Calculated properties

| compound | space group | functional | result |
|---|---|---|---|
| Nb2Ba3O7 | Cmmm | r²SCAN+rVV10 | EFG tensor eigenvalue V_zz for Nb -3.23 ×10²¹ V/m²; η of the EFG at Nb 0.82; Nb NQCC (absolute value) 25.0 MHz; highest nuclear quadrupole resonance frequency of niobium 3.93 MHz |
| HgRbCsCl4 | P21/m | r²SCAN+rVV10 | EFG tensor eigenvalue V_zz for Cs -2.84 ×10²¹ V/m²; η of the EFG at Cs 0.54; Cs NQCC (absolute value) 0.235 MHz; highest nuclear quadrupole resonance frequency of cesium 0.049 MHz; EFG tensor eigenvalue V_zz for Rb -3.71 ×10²¹ V/m²; η of the EFG at Rb 0.63 |
| PbBiMnO6 | P-31c | r2SCAN | EFG tensor eigenvalue V_zz for Mn 0.47 ×10²¹ V/m²; η of the EFG at Mn 0.25; Mn NQCC (absolute value) 3.79 MHz; highest nuclear quadrupole resonance frequency of manganese 1.12 MHz; EFG tensor eigenvalue V_zz for O -11.2 ×10²¹ V/m²; η of the EFG at O 0.25 |
| Cr2CoRbO8 | P-1 | r²SCAN+U | EFG tensor eigenvalue V_zz for Rb -3.41 ×10²¹ V/m²; η of the EFG at Rb 0.36; Rb NQCC (absolute value) 11.0 MHz; highest nuclear quadrupole resonance frequency of rubidium 5.62 MHz; EFG tensor eigenvalue V_zz for Co -1.85 ×10²¹ V/m²; η of the EFG at Co 0.64 |